Crystal  Symmetry  Functional  Remark  Formation energy [eV per atom]
ordered AgGe₀.₅Si₀.₅Te₂  Ama2  r2SCAN meta-GGA  -  0.0
PtY₂O₅  Pbam  r²SCAN+rVV10  -  -2.8
CsHf4N5  P21/m  r²SCAN+rVV10  -  -1.8
WSiO₄  C2/m  r2SCAN meta-GGA  -  -2.4
AgSbP₂O₈  P3̄  r2SCAN meta-GGA  -  -1.8
C₂H₄N₂NiSe₄  P2₁/c  HSE06 hybrid DFT  doubtful: it includes the strain energy of another functional's geometry  -0.1
strontium magnesium tungstate (Sr₂MgWO₆)  I4/m  r²SCAN+U  -  -3.0
ZnCe₃N  P4/mmm  SevenNet-0 (machine-learned potential)  doubtful: it relaxed to a cell whose proportions differ from the given one's by over 8%  -0.7
GaZn₂Pt₂  P3̄m1  SevenNet-0 (machine-learned potential)  -  -0.5
Pd2Se3  Pmmn  r2SCAN meta-GGA  -  -0.3
chromium germanium carbide MAX phase  -  r2SCAN meta-GGA  -  0.0
Co₃U₂Si  P6₃/mmc  r2SCAN meta-GGA  -  -0.4
Zr₂HfGeO₈  C2/m  TPSS  doubtful: it includes the strain energy of another functional's geometry  -3.0
CrV₆Si  Pm3̄  r2SCAN meta-GGA  -  -0.2
Zn₃Sc₂La₃  Immm  r2SCAN meta-GGA  -  -0.2
Na₂MgC₂O₆  R3̄  BLYP  -  -1.9
Ga₆PAs₄Sb  P3m1  DFT (PBEsol)  -  -0.3
AgYTeSe  Cmm2  r²SCAN+rVV10  -  -1.2
ordered Hf₀.₅Zr₀.₅C  P4/mmm  r2SCAN meta-GGA  -  -1.0
AlMoNb₂  Fm3̄m  HSE06 hybrid DFT  -  -0.1
ZrMgSc₂  P4mm  r2SCAN meta-GGA  -  0.0
LaBaNO  R3m  RPA@r²SCAN  -  -2.0
Nb2MoAu  P4/mmm  r2SCAN meta-GGA  -  -0.1
Al₄CuAg₂Ni  P3m1  HSE06 hybrid DFT  doubtful: it includes the strain energy of another functional's geometry  -0.2
Zr5CSb3  P63/mcm  r2SCAN meta-GGA  -  -0.9
stannite GaZn₂CuS₄  -  r2SCAN meta-GGA  -  -0.8
AgPdY₂  P4/mmm  r²SCAN+SOC  -  -0.6
Nb₂TiTe₄  C2/m  r2SCAN meta-GGA  -  -0.7
SrBON  P2₁/c  HSE06 hybrid DFT  -  -2.0
InRh₂Ta₂  I4/mmm  r2SCAN meta-GGA  -  -0.5
Re₂OBr₈  P1̄  r²SCAN+rVV10  -  -0.5
Sn₂AsSe  I4₁/amd  r²SCAN+rVV10  -  -0.2